{"formula": "trigonal Ga3AsSb2", "sg": "P3m1", "xc": "DFT (r2SCAN)", "unit cell volume (Z = 1) [Å³]": 160.9}
{"formula": "cubic Rb", "sg": "Im-3m", "xc": "DFT (PBEsol)", "unit cell volume [Å³]": 172.1, "number of atoms in the cell": 2, "volume per atom [Å³]": 86.03}
{"formula": "tetragonal Li21Pd16H21", "sg": "I4/mmm", "xc": "DFT (r2SCAN)", "unit cell volume [Å³]": 1146, "number of atoms in the cell": 116, "volume per atom [Å³]": 9.880}
{"formula": "orthorhombic CsUTaO6", "sg": "Pnma", "xc": "DFT (r2SCAN)", "unit cell volume (Z = 4) [Å³]": 630.4}
{"formula": "rhombohedral Ba2CuO2I", "sg": "R-3m", "xc": "DFT (PBEsol)", "unit cell volume (hexagonal axes, 18 atoms) [Å³]": 483.0, "volume per atom [Å³]": 26.83}
{"formula": "KHgSnBr5", "sg": "C2/c", "xc": "r2SCAN+rVV10", "unit cell volume (32 atoms) [Å³]": 1142}
{"formula": "rhombohedral Cs4BeP2", "sg": "R-3m", "xc": "DFT (PBEsol)", "unit cell volume (hexagonal axes, Z = 3) [Å³]": 813.6}
{"formula": "orthorhombic CsCaI3", "sg": "Cmcm", "xc": "DFT (PBEsol)", "unit cell volume (20 atoms) [Å³]": 848.5, "volume per atom [Å³]": 42.43}
{"formula": "orthorhombic MgZnO2", "sg": "Pmmn", "xc": "mBEEF", "unit cell volume [Å³]": 77.10, "number of formula units Z": 2, "volume per atom [Å³]": 9.637}
{"formula": "SrIrZn2", "sg": "Cm", "xc": "hybrid DFT (HSE06)", "unit cell volume (8 atoms) [Å³]": 180.3, "volume per atom [Å³]": 22.54}
{"formula": "Mg2BN2Br", "sg": "C2/c", "xc": "B3LYP", "unit cell volume [Å³]": 379.4, "number of atoms in the cell": 24}
{"formula": "monoclinic Zn4Se3Te", "sg": "Cm", "xc": "Stillinger-Weber (force field)", "unit cell volume [Å³]": 389.2, "number of formula units Z": 2}